Computed values

Q: What does r²SCAN + SOC give for Sr2FeSbO6 (space group Fm-3m, #225)?
A: The E_MCA is -0.16 meV per magnetic atom.

Task: estimate the r²SCAN + SOC result for NiPd2 (space group Pnma).
Answer: E_MCA 0.083 meV per magnetic atom, magnetic anisotropy field HK 1.8 T, magnetic hardness parameter 1.39, theoretical maximum energy product 42 kJ/m³ and spin magnetization μ₀M 0.46 T

Task: estimate the r²SCAN + SOC result for Rb3MnIn3Br8 (space group R-3m, #166).
Answer: E_MCA -0.0060 meV per magnetic atom and spin magnetization μ₀M 0.10 T